First-principles data

ThPa₃O₈ [No. 166] / r2SCAN meta-GGA / mean Bader basin volume V_Bader of Th: 17.0 Å3 / mean Bader basin volume V_Bader of Pa: 16.5 Å3 / mean Bader basin volume V_Bader of O: 12.5 Å3
Sc₅Co₄Au [No. 123] / r2SCAN meta-GGA / mean Bader basin volume V_Bader of Sc: 10.9 Å3 / mean Bader basin volume V_Bader of Co: 20.7 Å3 / mean Bader basin volume V_Bader of Au: 26.0 Å3
ordered Sr₀.₇₅Ca₀.₂₅ClF [No. 99] / r2SCAN meta-GGA / mean Bader basin volume V_Bader of Sr: 16.6 Å3 / mean Bader basin volume V_Bader of Ca: 12.7 Å3 / mean Bader basin volume V_Bader of Cl: 28.5 Å3 / mean Bader basin volume V_Bader of F: 13.3 Å3
S [No. 19] / r2SCAN+rVV10 / mean Bader basin volume V_Bader of S: 24.5 Å3
Y₂O₂Se [No. 139] / r2SCAN meta-GGA / mean Bader basin volume V_Bader of Y: 13.7 Å3 / mean Bader basin volume V_Bader of O: 12.8 Å3 / mean Bader basin volume V_Bader of Se: 35.0 Å3